{"compound": "triclinic Sm₃NiCrO₈", "space_group": "No. 2", "method": "PBE+U", "cell volume V (26 atoms) [Å³]": 339.8}
{"compound": "tetragonal Zr₂Pt₂GaSb", "space_group": "No. 122", "method": "PBEsol", "cell volume V (24 atoms) [Å³]": 487.9, "volume per atom [Å³]": 20.33}
{"compound": "tetragonal Ba₂TiPbO₆", "space_group": "No. 123", "method": "optPBE-vdW", "cell volume V (10 atoms) [Å³]": 147.6}
{"compound": "rhombohedral ordered SnZr₀.₅Ti₀.₅O₃", "space_group": "No. 160", "method": "PBE", "cell volume V (hexagonal axes) [Å³]": 418.0, "number of atoms in the cell": 30}
{"compound": "Ca2Pb3Bi2O2", "space_group": "P-4m2", "method": "HSE12s", "cell volume V (9 atoms) [Å³]": 235.0}
{"compound": "Ni", "method": "RPBE", "cell volume V [Å³]": 45.54, "number of atoms in the cell": 4}
{"compound": "hexagonal WMoSe₄", "space_group": "No. 187", "method": "PET-OMat-S+D3(BJ) (machine-learned potential)", "cell volume V [Å³]": 119.3, "number of formula units Z": 1}
{"compound": "delafossite ScCuO₂", "space_group": "No. 166", "method": "PBEsol", "cell volume V (hexagonal axes) [Å³]": 151.3, "number of atoms in the cell": 12}
{"compound": "BiSb5S2Te7", "space_group": "Cm", "method": "r2SCAN+D3(BJ)", "cell volume V (Z = 2) [Å³]": 939.8}
{"compound": "Hg2CdO3", "space_group": "Cmc21", "method": "SevenNet-l3i5 (machine-learned potential)", "cell volume V (Z = 4) [Å³]": 424.6, "volume per atom [Å³]": 17.69}
{"compound": "orthorhombic SrMgLa₂O₅", "space_group": "No. 71", "method": "rSCAN", "cell volume V [Å³]": 269.9, "number of atoms in the cell": 18}
{"compound": "trigonal MgIr₂Sn₂", "space_group": "No. 164", "method": "PET-OMat-S (machine-learned potential)", "cell volume V (5 atoms) [Å³]": 96.66}
{"compound": "tetragonal Cd₂SiTe₄", "space_group": "No. 82", "method": "HSE06+D3", "cell volume V [Å³]": 428.7, "number of atoms in the cell": 14}
{"compound": "tetragonal MgZn₂O₃", "space_group": "No. 119", "method": "MACE-MPA-0 (machine-learned potential)", "cell volume V [Å³]": 148.2, "number of atoms in the cell": 12, "volume per atom [Å³]": 12.35}
{"compound": "HgCd3S2Se2", "space_group": "Cm", "method": "PET-MAD-S 1.6 (machine-learned potential)", "cell volume V (16 atoms) [Å³]": 436.3}
{"compound": "tetragonal BeCN₂", "space_group": "No. 92", "method": "PBE", "cell volume V (Z = 4) [Å³]": 259.5, "volume per atom [Å³]": 16.22}
{"compound": "tetragonal PdCuZn", "space_group": "No. 107", "method": "PBEsol", "cell volume V [Å³]": 77.81, "number of formula units Z": 2, "volume per atom [Å³]": 12.97}
{"compound": "tetragonal Ti₂HfNbRu₄", "space_group": "No. 123", "method": "HSEsol+SOC", "cell volume V (Z = 1) [Å³]": 119.2}
{"compound": "tetragonal CaZn₂WAs₄", "space_group": "No. 121", "method": "rev-vdW-DF2", "cell volume V (16 atoms) [Å³]": 416.3}
{"compound": "Ruddlesden-Popper Ba₂ZrO₄", "method": "r2SCAN", "cell volume V [Å³]": 237.3, "number of formula units Z": 2, "volume per atom [Å³]": 16.95}
{"compound": "hexagonal Nb₃Ti₃Ge₂Si", "space_group": "No. 189", "method": "PBEsol", "cell volume V [Å³]": 142.9, "number of formula units Z": 1}
{"compound": "orthorhombic Sr₃Zn₆Al₃PbGe₂", "space_group": "No. 42", "method": "PET-OMat-S (machine-learned potential)", "cell volume V [Å³]": 1324, "number of formula units Z": 4}
{"compound": "hexagonal ZrMn₆Ga₂Sn₄", "space_group": "No. 191", "method": "r2SCAN", "cell volume V (Z = 1) [Å³]": 233.5, "volume per atom [Å³]": 17.96}
{"compound": "orthorhombic CdAlSbSe", "space_group": "No. 29", "method": "r2SCAN+rVV10", "cell volume V (16 atoms) [Å³]": 455.7, "volume per atom [Å³]": 28.48}
{"compound": "WC-type HfS", "space_group": "No. 187", "method": "r2SCAN", "cell volume V [Å³]": 34.24, "number of formula units Z": 1, "volume per atom [Å³]": 17.12}
{"compound": "NiGe", "space_group": "C2/m", "method": "HSE06", "cell volume V (Z = 8) [Å³]": 210.7}
{"compound": "Zr3S2", "space_group": "Fmmm", "method": "PET-MAD-S 1.6 (machine-learned potential)", "cell volume V (20 atoms) [Å³]": 392.7}
{"compound": "PdSiSe", "space_group": "Pca21", "method": "r2SCAN", "cell volume V (12 atoms) [Å³]": 214.4, "volume per atom [Å³]": 17.87}
{"compound": "orthorhombic MoB", "space_group": "No. 62", "method": "r2SCAN", "cell volume V [Å³]": 82.72, "number of atoms in the cell": 8, "volume per atom [Å³]": 10.34}
{"compound": "triclinic Na₂BeGeSe₃S", "space_group": "No. 1", "method": "PBEsol", "remark": "doubtful: two programs disagree under PBEsol", "cell volume V (8 atoms) [Å³]": 182.7}
{"compound": "cubic TiNi₄Cu", "space_group": "No. 216", "method": "LDA", "cell volume V (24 atoms) [Å³]": 267.3}
{"compound": "chalcopyrite-type ZnSnSb₂", "method": "HSE06", "cell volume V [Å³]": 507.4, "number of atoms in the cell": 16}